DFT results

GaPbY in F-43m was studied in PET-OMAD-S (machine-learned potential), where its volume equals 27 A^3/atom.
Within r2SCAN+rVV10, Ba2BrN in R-3m is found to have a density ρ of 5.32 g/cm3 and an energy of cohesion of 4.18 eV atom⁻¹.
GeSe4Zn2 in I-4 was studied in r2SCAN+rVV10, with polar phonons by Feynman's polaron, where its large-polaron mass m_pol (electrons) equals 0.175 m_0.
Within PBEsol+DMFT at 600 K, CsNaMn2As2 in P4mm (double counting: following, kelvin: 600) is found to have a percentage of magnetic-ion-derived states at the poorer edge of the DMFT gap Eg, reported as 0 if Eg is zero or set by a wide band of 0.0 %.
Within DFT-PBE, rock-salt ScN in Fm-3m is found to have an electronic density of states near the Fermi level (within about 0.2 eV) of 0.020 states/eV per atom, a VRH shear modulus G of 158.8 GPa, a Hill Young's modulus EH of 377.4 GPa, a single-crystal elastic constant C11 of 396.4 GPa, a single-crystal elastic constant C12 of 104.6 GPa and a single-crystal elastic constant C44 of 168.0 GPa.
Within DFT-PBEsol, CaCuO2 in P4/mmm (+2% biaxial strain in (100), no Poisson relaxation) is found to have an electronic density of states near the Fermi level (within about 0.2 eV) of 0.180 states/eV per atom, a mean magnitude of the group velocity on the Fermi surface of 6.601 10⁵ m/s, an intraband plasma frequency ωp (isotropic average) of 4.259 eV, a product of resistivity and electron mean free path, averaged over directions of 18.81 10⁻¹⁶ Ω m², an E_strain of 7.878 meV/atom and a ⟨σ∥⟩ (tension positive) of 5.172 GPa.
Within DFT-HSE06, AuI2K5O2 in Pbam is found to have a calculated E_gap of 3.5 eV.
Within DFT-PBEsol, InNNi3 in Pm-3m is found to have a volume of 11 A^3/atom.
Within DFT-r2SCAN, EuHg3 in P63/mmc is found to have a density ρ of 11.85 g/cm3, an energy above the convex hull of competing phases of 47 meV/atom, an energy of cohesion of 1.32 eV atom⁻¹ and a total density of states (TDOS) at EF of 0.49 per eV per atom.
Within PW91, C3Nb4 in Fmmm is found to have an electronic density of states near the Fermi level (within about 0.4 eV) of 0.430 states/eV per atom.
ArCl3Zr in P63/mmc was studied in r2SCAN+rVV10, where its minimum plasma energy over polarizations equals 0.15 eV, its flat-surface absorptance averaged over the solar spectrum equals 72 %, its quasi-static Q_LSPR (−ε1/ε2) at 633 nm equals 0.00 and its spectral reflectance at 633 nm equals 33 %.
HfPbPd in F-43m was studied in DFT (LDA) (remark: without LO-TO splitting), where its ω_max(Γ) equals 185 cm-1.
AgAlCu2 in P-6m2 (in the unit cell of AgCu2Sn) was studied in r2SCAN+D3(BJ)-ATM (remark: doubtful), where its mean magnitude of the group velocity on the Fermi surface equals 9.709 10⁵ m/s.
Within DFT-r2SCAN, Ni6Pb5TlZr6 in C222 is found to have a volume of 20 A^3/atom.
Within mBJ, antifluorite lithium oxide is found to have a directionally averaged hole effective mass (harmonic mean) of 1.732 m_0.
Within DFT-r2SCAN, hexagonal close-packed zinc (uniaxial ε_[11-20] = +3.6%, ε⊥ = 0) is found to have an electronic density of states near the Fermi level (within about 0.2 eV) of 0.222 states/eV per atom, a mean magnitude of the group velocity on the Fermi surface of 13.23 10⁵ m/s, an intraband plasma frequency ωp (isotropic average) of 9.197 eV and a product of resistivity and electron mean free path, averaged over directions of 8.968 10⁻¹⁶ Ω m². In experiments on unstrained Zn (P63/mmc), the plasma energy is 10 eV.
AlMg4SbTe4 in P3m1 was studied in DFT-r2SCAN, where its density ρ equals 3.82 g/cm3 and its energy of cohesion equals 3.08 eV atom⁻¹.
Within PBEsol+U+V, F3FeRb in Cmmm is found to have a d-projected weight at the valence-band maximum (VBM) within PBEsol+U+V of 80 %, an average linear-response Hubbard U of 6.75 eV and a metal–ligand Hubbard ⟨V⟩ (LR) of 1.32 eV.
Within linear response in PBEsol, NTaTi2 in R-3m is found to have an electron-phonon interaction constant λ of 0.50.
PbBi2SnO6 in R3 (-1% biaxial strain in the (10-10) plane) was studied in RPBE, where its directionally averaged hole effective mass (harmonic mean) equals 1.311 m_0.
Fe5Sn3 in Cmcm was studied in DFT-PBE, where its volume equals 16 A^3/atom.
Within DFT-r2SCAN, the (010) surface of RuVO4 in P21/c (4.8 Å film) (remark: doubtful: it includes the strain energy of another functional's geometry) is found to have a γ_surf of 1.1 J/m2.
Ruddlesden–Popper O7Sr3V2 was studied in r2SCAN+U+rVV10, where its density ρ equals 5.29 g/cm3 and its energy above the convex hull of competing phases equals 1 meV/atom.
Within r2SCAN+rVV10, for the best-conducting or the mean polarisation, HIn2Na4 in Cmmm (remark: above a zero of ε1 at 0.61 eV that is too damped to count) is found to have an energy of the lowest-lying plasmon mode for the most conducting or the mean polarization of 9.83 eV.